Calculated properties

Compound	System	Functional	Remark	Result
non-crystalline SiO2	interstitial oxygen	HSE	this method missed its lab check; a learned potential made the glass; HSE06 spreads holes too much in silica	standard deviation over sites of the vertical level above valence band (charge +1 to 0) 0.06 eV; standard deviation over sites of the vertical level above valence band (charge -1 to 0) 0.22 eV; standard deviation over sites of the vertical level above valence band (charge -2 to -1) 0.52 eV
non-crystalline HfSiO4	boron at an interstitial site	HSE	this method missed its lab check; a learned potential made the glass; only 2 of 6 sites gave a value	standard deviation over sites of the vertical level above valence band (charge +2 to +1) 0.38 eV
non-crystalline Ta2O5	hydrogen at an interstitial site	HSE	this method missed its lab check; a learned potential made the glass	standard deviation over sites of the vertical level above valence band (charge -1 to 0) 0.28 eV